Calculations on YBe4Al4P8 in P-3m1 with a learned potential, quasi-harmonic to first order, at constant pressure, on a structure that the potential relaxed and DFT didn't yield a MLIP-predicted specific heat at constant pressure at 300 K of 347 J/(mol K).